- Pd(NO3)2 (space group P21/c), Pd vacancy, in equilibrium with the phases into which the crystal would decompose: r²SCAN+rVV10 with HSE06 band edges formation energy at the VBM for charge state 0 2.41 eV, formation energy at the VBM for charge state -2 4.68 eV